Simulation summary

Q: What does r²SCAN+rVV10 give for Nb₂SiTe₄ (space group P-1)?
A: The cell volume V (Z = 2) is 361.9 Å³ and the volume per atom is 25.85 Å³.